{"compound": "tetragonal Mn2Fe2CoNi3", "space_group": "P4mm", "method": "SevenNet-0 (machine-learned potential)", "volume of the conventional unit cell (Z = 1) [Å³]": 87.00}
{"compound": "hexagonal MnPd5", "space_group": "P-62m", "method": "r2SCAN", "cell volume V [Å³]": 89.76, "number of atoms in the cell": 6}
{"compound": "tetragonal SrCaCu2O4", "space_group": "P4/mmm", "method": "r²SCAN+U", "unit cell volume [Å³]": 99.44, "number of formula units Z": 1, "volume per atom [Å³]": 12.43}
{"compound": "hexagonal Ag6PAs", "space_group": "P-6m2", "method": "PBE", "unit-cell volume [Å³]": 150.0, "number of formula units Z": 1}
{"compound": "cubic BaPbO3", "space_group": "Pm-3m", "method": "r2SCAN", "cell volume V [Å³]": 80.07, "number of atoms in the cell": 5}
{"compound": "orthorhombic ClF3", "space_group": "Cmc21", "method": "LDA", "conventional cell volume [Å³]": 199.8, "number of atoms in the cell": 16, "volume per atom [Å³]": 12.49}
{"compound": "tetragonal HfAu2", "space_group": "I4/mmm", "method": "r2SCAN", "unit cell volume (Z = 2) [Å³]": 110.1, "volume per atom [Å³]": 18.35}
{"compound": "monoclinic InAlTe3", "space_group": "P21/m", "method": "PET-OMAD-S+D3(BJ) (machine-learned potential)", "remark": "doubtful: it relaxed to a cell whose proportions differ from the given one's by over 8%", "unit cell volume [Å³]": 306.6, "number of formula units Z": 2}
{"compound": "LiAlO2", "space_group": "P41212", "method": "revPBE+D3", "unit cell volume [Å³]": 165.6, "number of atoms in the cell": 16}
{"compound": "PtN2O2", "space_group": "R-3m", "method": "vdW-DF-cx", "volume of the unit cell (hexagonal axes) [Å³]": 201.6, "number of formula units Z": 3}
{"compound": "hexagonal Ti3ZnGa3Ge2", "space_group": "P-62m", "method": "AM05", "conventional cell volume (Z = 1) [Å³]": 137.4, "volume per atom [Å³]": 15.27}
{"compound": "tetragonal Sc5Mo2", "space_group": "I4/mmm", "method": "r2SCAN", "volume of the unit cell (Z = 2) [Å³]": 306.7}
{"compound": "CsRbBi", "space_group": "R3m", "method": "r²SCAN+rVV10", "conventional cell volume (hexagonal axes) [Å³]": 893.9, "number of atoms in the cell": 18, "volume per atom [Å³]": 49.66}
{"compound": "Ba2GeSiN4", "space_group": "I-4", "method": "r2SCAN", "volume of the conventional unit cell [Å³]": 241.5, "number of formula units Z": 2}
{"compound": "hexagonal PdSn", "space_group": "P-6m2", "method": "r2SCAN", "conventional cell volume (2 atoms) [Å³]": 41.06}
{"compound": "In6N5As", "space_group": "P31m", "method": "GAM", "unit cell volume [Å³]": 220.6, "number of atoms in the cell": 12}
{"compound": "wurtzite GaN", "space_group": "P63mc", "method": "PBE", "unit-cell volume [Å³]": 47.00, "number of formula units Z": 2}
{"compound": "monoclinic ZrSnO4", "space_group": "P2/c", "method": "r2SCAN", "volume of the unit cell (Z = 2) [Å³]": 146.5}
{"compound": "Mg6AgGa2", "space_group": "P-62m", "method": "MS1", "unit cell volume (Z = 1) [Å³]": 179.2}
{"compound": "Ag2NiO3", "space_group": "Cm", "method": "r2SCAN", "conventional cell volume [Å³]": 286.8, "number of atoms in the cell": 24}
{"compound": "monoclinic Ag2HgGeTe2S2", "space_group": "C2", "method": "PBEsol", "unit cell volume (16 atoms) [Å³]": 420.0}
{"compound": "CaEuSi4", "space_group": "I-4m2", "method": "r2SCAN", "cell volume V (12 atoms) [Å³]": 247.1}
{"compound": "rhombohedral PrInTe2", "space_group": "R-3m", "method": "PBE", "conventional cell volume (hexagonal axes) [Å³]": 438.8, "number of atoms in the cell": 12}
{"compound": "4H-Ag", "method": "r²SCAN+D3(BJ)", "volume of the conventional unit cell (4 atoms) [Å³]": 67.57}